First-principles data

AgAsO4 in C2/c, 600 K by DFT (r2SCAN) → median free path (heat carriers) 17 nm, median speed (heat carriers) 2.5 km/s, median lifetime (heat carriers) 6.4 ps
chalcopyrite magnesium silicon phosphide, Si vacancy by hybrid DFT (HSE06) → transition level above valence band (+2/+1) 0.85 eV, transition level below conduction band (+2/+1) 1.15 eV, transition level above valence band (+1/0) 0.96 eV, transition level below conduction band (+1/0) 1.04 eV